Task: estimate the HSEsol result for Tl₂Ge₂O₅ (space group C2).
Answer: unit-cell volume (18 atoms) 334.6 Å³

Q: What does r2SCAN give for GaY₃P₄ (space group Pm-3m)?
A: The unit-cell volume (Z = 1) is 176.9 Å³.

Q: What does r2SCAN give for SnCd₂SiP₄ (space group I-4)?
A: The unit-cell volume is 373.1 Å³, the number of formula units Z is 2 and the volume per atom is 23.32 Å³.

Q: What does r2SCAN give for MgRu5 (space group P-6m2)?
A: The unit-cell volume is 84.12 Å³ and the number of formula units Z is 1.

Q: What does r2SCAN give for AuKSe (space group Cmcm)?
A: The unit-cell volume (12 atoms) is 360.5 Å³.

Task: estimate the HSEsol+SOC result for LaGa2Si2 (space group P-3m1).
Answer: unit-cell volume 106.1 Å³ and number of formula units Z 1

Task: estimate the PBEsol result for InScB2N4 (space group P3m1).
Answer: unit-cell volume 80.95 Å³ and number of formula units Z 1

Task: estimate the r2SCAN result for cubic TaC.
Answer: unit-cell volume (Z = 4) 88.83 Å³

Task: estimate the SG4 result for InB4NSb4 (space group R3m).
Answer: unit-cell volume (hexagonal axes, Z = 3) 525.3 Å³

Task: estimate the PBEsol+D3(BJ) result for rock-salt MgS.
Answer: unit-cell volume 136.1 Å³ and number of atoms in the cell 8

Q: What does r2SCAN give for CrB₂ (space group Pmmn)?
A: The unit-cell volume is 48.48 Å³ and the number of formula units Z is 2.

Q: What does r2SCAN give for WTa₃As₄ (space group Cc)?
A: The unit-cell volume (Z = 4) is 558.9 Å³.

Task: estimate the r2SCAN result for CaFe2Al3 (space group Cmcm).
Answer: unit-cell volume 421.2 Å³, number of atoms in the cell 24 and volume per atom 17.55 Å³

Q: What does HSE06 give for ordered In₀.₇₅Al₀.₂₅As (space group P-43m)?
A: The unit-cell volume is 215.4 Å³ and the number of atoms in the cell is 8.

Task: estimate the PBEsol result for SrBaP₄O₁₂ (space group P2/m).
Answer: unit-cell volume 205.9 Å³ and number of formula units Z 1

Q: What does r2SCAN+U give for Ni₂CaO₄ (space group Pnma)?
A: The unit-cell volume is 276.1 Å³, the number of atoms in the cell is 28 and the volume per atom is 9.860 Å³.